Computed values

We ran hybrid DFT (HSE06) on chalcopyrite LiInSe2 in I-42d and found that its phonon thermal conductivity in the direction of highest conductivity at 300 K from HSE06 Boltzmann transport calculations is 9.15 W/m·K.

When cubic Ni1 O2 in Fd-3m (temperature: 300) is calculated with hybrid DFT (HSE06), the phonon thermal conductivity in the direction of highest conductivity at 300 K from HSE06 Boltzmann transport calculations is 100.43 W/m·K, the mean lattice contribution to the thermal conductivity at 300 K with all elements monoisotopic (Boltzmann equation, HSE06) is 110.95 W/m·K, the proportion of heat-carrying phonon scattering due to 4-phonon interactions at 300 K (Peierls-Boltzmann equation, HSE06 hybrid functional) is 1.6 %, the phonon mean free path at which the normalized cumulative κ_L reaches 0.5 (BTE with HSE06, T = 300 K) is 193.3 nm, the BTE-calculated a-axis lattice thermal conductivity κ_L at T = 300 K at the HSE06 level is 100.43 W/m·K and the b-axis lattice thermal conductivity at 300 K (HSE06, phonon BTE) is 100.43 W/m·K.

When cubic Au3 Bi4 Sm3 in I-43d is calculated with hybrid DFT (HSE06), the phonon thermal conductivity in the direction of highest conductivity at 300 K from HSE06 Boltzmann transport calculations is 1.29 W/m·K.

When calcium-ferrite-type CaCo2O4 (temperature: 300) is calculated with hybrid DFT (HSE06), the phonon thermal conductivity in the direction of highest conductivity at 300 K from HSE06 Boltzmann transport calculations is 52.17 W/m·K, the mean lattice contribution to the thermal conductivity at 300 K with all elements monoisotopic (Boltzmann equation, HSE06) is 30.30 W/m·K, the proportion of heat-carrying phonon scattering due to 4-phonon interactions at 300 K (Peierls-Boltzmann equation, HSE06 hybrid functional) is 2.4 %, the phonon mean free path at which the normalized cumulative κ_L reaches 0.5 (BTE with HSE06, T = 300 K) is 58.8 nm, the BTE-calculated a-axis lattice thermal conductivity κ_L at T = 300 K at the HSE06 level is 18.31 W/m·K and the b-axis lattice thermal conductivity at 300 K (HSE06, phonon BTE) is 52.17 W/m·K.